First-principles data

Calculations on cubic ordered In0.125Ga0.875Sb (F-43m) with DFT-PBEsol yield a mixing energy relative to InSb and GaSb in the F-43m structure of 8.894 meV per atom, a Voigt-Reuss-Hill Poisson ratio ν_VRH of 0.270, an empirical-model Hv of 4.072 GPa, an isotropic aggregate V_P of 3.914 km/s, a transverse elastic wave velocity in the polycrystal of 2.199 km/s and a Debye characteristic temperature from elastic data of 236.2 K.